Crystal	Space group	Functional	Energy above the hull (EAH) [meV/atom]	Mass density [g/cm3]	DFT+SOC formation energy [eV per atom]
HgTiI₃	P-6c2	r²SCAN+U+rVV10	122	4.98	-0.599